Computed values

Nb3Ru [Cmcm, orthorhombic] by PET-OMAD-S (machine-learned potential) → unit cell volume (16 atoms) 261.7 Å³
Ni4Zn [I4/m, tetragonal] by r2SCAN → cell volume V 109.1 Å³, number of atoms in the cell 10
Li6SiWS8 [P-42m, tetragonal] by RPBE → unit-cell volume 467.0 Å³, number of formula units Z 1
TaW3 [P2/m, monoclinic] by r2SCAN+D3(BJ)-ATM → conventional cell volume 64.83 Å³, number of formula units Z 1, volume per atom 16.21 Å³
Al3B3N5As [Amm2] by LDA → unit cell volume 271.6 Å³, number of formula units Z 2
LaCu2Si3 [P6/mmm, hexagonal] by PBEsol → volume of the unit cell 94.54 Å³, number of formula units Z 1, volume per atom 15.76 Å³
Sb2S3 [P21/m] by r2SCAN+rVV10 → unit cell volume (10 atoms) 251.9 Å³
Cs2NaFeClF5 [I4mm, tetragonal] by HSE06 → cell volume 391.0 Å³, number of atoms in the cell 20
CaMg14Nb [P-6m2, hexagonal] by r2SCAN+D3(BJ) → volume of the conventional unit cell (16 atoms) 357.8 Å³
Sn2SeS [Pm, monoclinic] by rev-vdW-DF2 → cell volume V 102.7 Å³, number of formula units Z 1, volume per atom 25.68 Å³
AuInS2 [R-3m, rhombohedral] by PBEsol → volume of the conventional unit cell (hexagonal axes) 281.3 Å³, number of atoms in the cell 12, volume per atom 23.44 Å³
Sr3PN [Cm, monoclinic] by PBE0 → conventional cell volume (30 atoms) 826.7 Å³
Ti2VZnN [P4/mmm, tetragonal] by r2SCAN → volume of the unit cell 66.05 Å³, number of formula units Z 1
L12 Nb3Si by PBEsol → unit-cell volume (4 atoms) 65.19 Å³, volume per atom 16.30 Å³
TaTiNbMo5 [I4mm, tetragonal] by PET-OMat-S (machine-learned potential) → cell volume V 261.3 Å³, number of atoms in the cell 16
SrAg3Ga2 [C2/m, monoclinic] by PET-MAD-S 1.6 (machine-learned potential) → volume of the unit cell 509.5 Å³, number of atoms in the cell 24, volume per atom 21.23 Å³
Ta5Rh [C2/m, monoclinic] by r2SCAN+rVV10 → cell volume 204.5 Å³, number of formula units Z 2, volume per atom 17.04 Å³
Hf2Ni4ZnAl [P-3m1] by r2SCAN → cell volume V 112.9 Å³, number of atoms in the cell 8, volume per atom 14.11 Å³
C10H16BrN2O2S4Sb [P-1, triclinic] by r2SCAN+rVV10 → cell volume V (72 atoms) 835.2 Å³
Cu6AgAu5 [C2/m, monoclinic] by r2SCAN → volume of the unit cell (24 atoms) 348.5 Å³
alpha-Al2O3 [R-3c] by PBE0 → volume of the conventional unit cell (hexagonal axes) 254.1 Å³, number of atoms in the cell 30
H2SeO3 [P1, triclinic] by PET-OMAD-S+D3(BJ) (machine-learned potential) → cell volume V (Z = 2) 126.6 Å³
Cs2NF [Imm2, orthorhombic] by PET-MAD-S 1.6 (machine-learned potential) → volume of the unit cell (8 atoms) 215.1 Å³, volume per atom 26.88 Å³
Lu4Be3O9 [P21/c, monoclinic] by r2SCAN0 → unit cell volume (Z = 4) 761.0 Å³